DFT results

D023 MgAg3 (I4/mmm); DFT-PBEsol; density of states within about 0.2 eV of the Fermi level 0.240 states/eV per atom